Crystal, Space group, System, Method, Static dielectric constant used in AMSET, Effective polar-optical-phonon (POP) energy [meV]
corundum (alumina), -, -, phonons at Γ and the response to a field (r2SCAN), 9.9, 106
Cu2Al2TeSe3, C2, -, phonons at Γ and the response to a field (r2SCAN), 9.3, 39
CsTe4Se2, P1, -, phonons at Γ and the response to a field (r2SCAN+rVV10), 19.7, 10
Na2PtC2, P-3m1, -, phonons at Γ and the response to a field (r2SCAN+rVV10), 13.0, 28
Li6BaBi2Te, R3m, "temperature: 600, bands: hse06, carriers: electrons, doping: 19", phonons at Γ and the response to a field (r2SCAN+rVV10), 19.0, 23
cubic zinc telluride, -, "temperature: 900, bands: hse06, carriers: electrons, doping: 19", phonons at Γ and the response to a field (r2SCAN+rVV10), 10.3, 26
Ga3O3(AsO4), R3m, -, phonons at Γ and the response to a field (r2SCAN), 9.6, 64
Cu2AlBS4, I-4, -, phonons at Γ and the response to a field (r2SCAN), 8.5, 56
Sc2GeTe4, C2/m, -, phonons at Γ and the response to a field (r2SCAN+rVV10), 47.9, 20